Simulation summary

monoclinic intermetallic FeRh$_{6}$Ga (space group C2/m)
functional: r2SCAN
mean Bader charge (Fe): 0.75 e
mean Bader charge (Rh): -0.23 e
mean Bader charge (Ga): 0.64 e

monoclinic intermetallic TiPd$_{3}$Zn (space group C2/c)
functional: r2SCAN
mean Bader charge (Ti): 1.53 e
mean Bader charge (Pd): -0.61 e
mean Bader charge (Zn): 0.31 e